DFT results

| Formula | Space group | Method | Result |
|---|---|---|---|
| SrMnSbF | #129 | r2SCAN meta-GGA | volume of the conventional unit cell (Z = 2) 177.4 Å³; volume per atom 22.17 Å³ |
| Cu2CdGeTe2S2 | #5 | B3LYP | volume of the conventional unit cell 408.5 Å³; number of atoms in the cell 16 |
| Hf2GaP | #63 | HSE06 hybrid DFT | volume of the conventional unit cell 292.5 Å³; number of formula units Z 4 |
| NbMoN2 | #51 | DFT (PBEsol) | volume of the conventional unit cell 82.68 Å³; number of formula units Z 2 |
| NdYLu2O6 | #155 | SevenNet-l3i5+D3(BJ) (machine-learned potential) | volume of the conventional unit cell (hexagonal axes, 30 atoms) 421.4 Å³ |
| ScZr4S8 | #166 | r2SCAN meta-GGA | volume of the conventional unit cell (hexagonal axes, Z = 3) 831.5 Å³ |
| SrMgAsH | #156 | revTPSS | volume of the conventional unit cell (4 atoms) 79.75 Å³ |
| tungsten digermanide | #139 | r²SCAN+SOC | volume of the conventional unit cell (Z = 2) 90.37 Å³ |
| IrAl | Pm | DFT-LDA | volume of the conventional unit cell (Z = 4) 111.8 Å³ |
| platinum | #166 | HSE06 hybrid DFT | volume of the conventional unit cell (hexagonal axes) 137.1 Å³; number of atoms in the cell 9; volume per atom 15.23 Å³ |
| Sr2ZrPbO6 | P21/c | r2SCAN meta-GGA | volume of the conventional unit cell (20 atoms) 286.4 Å³ |
| RbTaSi3O9 | #188 | r2SCAN meta-GGA | volume of the conventional unit cell 401.2 Å³; number of atoms in the cell 28 |
| 1T-palladium diselenide | - | HSE06 hybrid DFT | volume of the conventional unit cell (3 atoms) 61.20 Å³ |
| Sr2Au2Bi | #127 | SOGGA | volume of the conventional unit cell (10 atoms) 273.1 Å³ |
| EuPd2Ge2 | P4/nmm | DFT (PBE) | volume of the conventional unit cell (Z = 2) 195.8 Å³ |
| Pt4S5Se3 | #8 | MACE-MPA-0 (machine-learned potential) | volume of the conventional unit cell 528.2 Å³; number of atoms in the cell 24 |